{"formula": "V2Al3", "sg": "C2/m", "case": "+1% uniaxial strain along [001]", "xc": "PBEsol", "remark": "without LO-TO splitting", "highest zone-center phonon [cm⁻¹]": 366}
{"formula": "Sn2Cd3S2Te3", "sg": "C2/m", "case": "on the lattice of Sn2Ge3S2Te3", "xc": "r²SCAN", "remark": "without LO-TO splitting", "highest zone-center phonon [cm⁻¹]": 253}